film of a-Ti0.9Ta0.1O2.05 on 3C-SiC by r2SCAN with hybrid band edges (remark: a learned potential made the glass; this method failed its lab check) → conduction-band offset ΔEc (insulator minus the semiconductor) 0.853 eV, valence-band offset ΔEv (barrier for holes from the semiconductor into the insulator) 1.579 eV
AsSb2Te in #166 by r2SCAN+rVV10 → Fermi-level DOS including spin-orbit effects 0.60 per eV per atom